Calculated properties

r²SCAN+D3(BJ) gives a 2D sheet of Bi5SbSe2Te7 (Cm, monoclinic) (2-layer) a cleaving energy of 0.31 J/m^2.
r2SCAN predicts that Nb12Ga3Si (Pmmm, orthorhombic) has an interband part of Im ε(ω) at a photon energy of 3 eV of 23 and an interband part of Im ε(ω) at a photon energy of 5 eV of 10.
r2SCAN predicts that Ca2RhPd3Ge4 (P-4m2) has an interband part of Im ε(ω) at a photon energy of 0.5 eV of 49, an interband part of Im ε(ω) at a photon energy of 0.75 eV of 53, an interband part of Im ε(ω) at a photon energy of 1 eV of 39, an interband part of Im ε(ω) at a photon energy of 1.25 eV of 33, an interband part of Im ε(ω) at a photon energy of 1.5 eV of 22 and an interband part of Im ε(ω) at a photon energy of 2 eV of 15.
r²SCAN+rVV10 predicts that C14H24Cu2O22 (P-1, triclinic) has a VB effective density of states at 300 K of 5.3e+20 cm^-3, an E(VB) − E(VB−1) in the spin channel of the valence-band maximum of 0.00 eV and an energy separation between the spin-up and spin-down valence-band maxima of 0.16 eV.
r2SCAN predicts that YCrSi2 (Cmcm) has an elastic constant C11 of 164 GPa, an elastic constant C12 of 61.4 GPa, an elastic constant C13 of 46.9 GPa, an elastic constant C22 of 210 GPa, an elastic constant C23 of 74.8 GPa and an elastic constant C33 of 164 GPa.
r²SCAN+rVV10 predicts that KNa2Sb (Fm-3m, cubic) has a B/G of 1.37, a longitudinal speed of sound of 3.80 km/s, a transverse sound velocity of 2.31 km/s, an average elastic wave velocity vm of 2.56 km/s, a Debye temperature of 250 K and a κ_min of 0.51 W/(m·K).
r2SCAN gives YAgSeS (P21, monoclinic) a Froehlich coupling parameter of the electron polaron of 1.08, a binding energy of the electron polaron of 34 meV, a polaronic electron mass of 0.54 m_0, a valence-band Fröhlich constant of 1.23, a hole polaron stabilization energy of 39 meV and a polaron effective mass mp* (holes) of 0.72 m_0.
r²SCAN+rVV10 predicts that C8H10F3N3O4 (P1, triclinic) has an average QTAIM atomic volume of C of 7.0 Å3, an average QTAIM atomic volume of H of 4.1 Å3, an average QTAIM atomic volume of O of 17.2 Å3, an average QTAIM atomic volume of N of 13.6 Å3 and an average QTAIM atomic volume of F of 14.6 Å3.